According to DFT-HSE06, a (10-10)-oriented slab of Nb6CN2 (about 9 Å thick, orientation given in the ordered crystal's axes, with tantalum in place of the outermost niobium) has a work function of 3.7 eV. According to r2SCAN+rVV10, K2SnSe3 (space group P-1) (at 300 K) has a cubic forces at classical thermal displacements percent of harmonic of 23, a four phonon percent of heat carrying phonons scattering of 14 and a tunnelling percent of conductivity of 19. According to DFT-r2SCAN, ScHf2Si2 (space group P4/mbm) has a field gradient Vzz (Sc) of 1.06 ×10²¹ V/m², a field gradient's asymmetry (Sc) of 0.00, a quadrupole coupling size (Sc) of 5.64 MHz, a highest NQR line (Sc) of 1.21 MHz, a field gradient Vzz (Hf) of 9.54 ×10²¹ V/m² and a field gradient's asymmetry (Hf) of 0.30. At the DFT-HSE06 level, Ag4CuAuNb2Te8 (space group I-4m2) (at 1.5 GPa) shows a lattice constant a of 8.946 Å, a lattice constant c of 12.15 Å, a density of 6.486 g/cm³, a mean distance to the nearest neighbour of 2.657 Å, a shortest distance from Cu to its first shell of neighbours of 2.565 Å and a longest distance from Cu to its first shell of neighbours of 2.565 Å. According to SG4, ScAlSi (space group I4/mmm) has a volume of 17 Å³ per atom. At the DFT-r2SCAN level, Mg3CrN4 (space group Pmn21) shows an elastic constant (C11) of 222 GPa, an elastic constant (C12) of 106 GPa, an elastic constant (C13) of 97.9 GPa, an elastic constant (C22) of 226 GPa, an elastic constant (C23) of 95.2 GPa and an elastic constant (C33) of 178 GPa. According to DD-RSH-CAM, ordered Sn0.25Ge0.75Te (space group Pm) has a computed widest gap near the Fermi level of 0.449 eV and a computed gap between filled and empty levels of 0.449 eV. At the DD-RSH-CAM level, NaSiB3 (space group Pnma) shows a computed band gap of 0.8 eV. At the MS-PBEl level, Lu3InS (space group Pm-3m) (at the lattice parameters of Sc3InS) shows a density of states within about 0.2 eV of the Fermi level of 0.383 states/eV per atom. At the DFT-r2SCAN level, Bi2Ti4O11 (bismuth tetratitanate) (space group C2/c) shows a highest polar longitudinal frequency of 957 cm-1. According to HISS, Nb2GaC MAX phase (space group P63/mmc) (-1.5% biaxial strain in the (0001) plane) has a computed band gap of 0.0 eV. According to r2SCAN with HSE06 band edges, a N dopant on an O site (NO) in double perovskite lanthanum magnesium titanate (4e Wyckoff site, (x, y, z) = (0.26, 0.71, 0.04)) (remark: further charges may be stable) has an emission width at 300 K (electron capture at charge 0) of 0.64 eV. At the r2SCAN+rVV10 level, amorphous Si57Ba25Al12B6 oxynitride with 57% N (remark: a learned potential made the glass) shows a longitudinal speed of sound of 5.66 km/s and a transverse speed of sound of 3.17 km/s. At the r2SCAN+SOC level, Ca2LaNi8Pt (space group R-3m) shows a spin magnetisation of 0.16 T. At the DFT-r2SCAN level, stannite-type AZTS shows a band gap's slope at 300 K (by thermal expansion) of 0.00 meV/K, a band gap's zero point shift (by thermal expansion) of -7 meV and a band gap's shift at 300 K (by thermal expansion) of -4 meV. According to DFT-r2SCAN, CeAcPa2O8 (space group I-4m2) has an electron mass (in the ab plane) of 3.1 m_e and an electron mass (along c) of 6.2 m_e.